r²SCAN+U run on MnIn₂PaO₆ (R3, No. 146) finished: theoretical band gap = 0.00 eV
HSE06 run on Y2AgSe (P63/mmc) finished: theoretical band gap = 0.00 eV
HSE06 run on BaBe₂Ge₂O₇ (Pmn2₁, No. 31) finished: theoretical band gap = 6.08 eV
HSE06 run on Mg₂ZrS₄ (Cmcm, No. 63) finished: theoretical band gap = 1.08 eV
LDA run on In₃Al₂P₂As₃ (Imm2, No. 44), (100) slab, 8.2 Å film finished: theoretical band gap = 1.12 eV
HISS+SOC run on GaAl₂P₃ (Cmc2₁, No. 36), (110) slab, 7.6 Å film finished: theoretical band gap = 2.93 eV
r²SCAN+rVV10 run on Pu₃I₇Br (P3m1, No. 156) finished: theoretical band gap = 0.00 eV
HSE06 run on Y₄IrSe₂S (Imma, No. 74) finished: theoretical band gap = 0.00 eV
revPBE+D3 run on manganese(II) aluminate spinel (remark: D3 may have made this false) finished: theoretical band gap = 2.46 eV
HSE06 run on fersmite (calcium metaniobate), on the r2SCAN structure finished: theoretical band gap = 5.33 eV
HSE06 run on Mg2PuN3 (Pnma) finished: theoretical band gap = 2.26 eV
HSE06 run on chalcopyrite copper aluminum selenide, on the r2SCAN structure finished: theoretical band gap = 2.28 eV [experiment: band gap 2.7 eV (chalcopyrite, direct)]
HSE06 with spin-orbit coupling run on lutetium(III) nitride (Fm3̄m, No. 225), on the r2SCAN structure finished: theoretical band gap = 0.79 eV [experiment: band gap 1.6 eV (rock-salt)]
HSE06 run on C₁₆H₃₉NaO₆Si₃ (R3, No. 146) finished: theoretical band gap = 4.80 eV
vdW-DF-cx run on SrNi₄In₂ (I4/mcm, No. 140), (100) slab, 7.8 Å film finished: theoretical band gap = 0.00 eV
HSE06 run on LiAgGa₂Se₃Te (P1, No. 1) finished: theoretical band gap = 2.18 eV
BEEF-vdW run on Hf₂PdC (Cmcm, No. 63) finished: theoretical band gap = 0.00 eV
HSE06 run on vanadium trifluoride oxide (Cm, No. 8) finished: theoretical band gap = 4.84 eV
evGW0@r²SCAN run on Sc₂Al₂GaN₅ (R3̄m, No. 166) finished: theoretical band gap = 2.69 eV
HSE06 run on bismuth oxysulphide (Pnnm, No. 58), at 8 GPa finished: theoretical band gap = 1.50 eV
HSE06 run on PbMgZnF₆ (P3̄1c, No. 163) finished: theoretical band gap = 6.16 eV
HSE06 run on CeSe4Br6 (P-1) finished: theoretical band gap = 1.47 eV
HSE06 run on Nb₂TaVGe₂ (Immm, No. 71) finished: theoretical band gap = 0.00 eV
PBEsol run on GdAuOSe (P4/nmm, No. 129) finished: theoretical band gap = 0.32 eV
HSE06 run on NaHgSb (P6₃mc, No. 186) finished: theoretical band gap = 0.00 eV
PBE run on KCu4AsS4 (P21) finished: theoretical band gap = 1.26 eV
r²SCAN+U run on AlVBO₅ (P2₁/c, No. 14) finished: theoretical band gap = 1.56 eV
HSE06 run on TlBrO₄ (Pnma, No. 62) finished: theoretical band gap = 4.80 eV
HSE06+D3 run on C2H6Se6 (P21/c), -0.5% uniaxial strain along [010] finished: theoretical band gap = 1.38 eV
PBEsol run on Sc2C (P-3m1), -1.5% biaxial strain in the (0001) plane finished: theoretical band gap = 0.00 eV
HSE06 run on In₂TiF₆ (C2/m, No. 12) finished: theoretical band gap = 2.10 eV
LDA run on Zr₂Cu₂GeSiP₂ (P4̄m2, No. 115) finished: theoretical band gap = 0.00 eV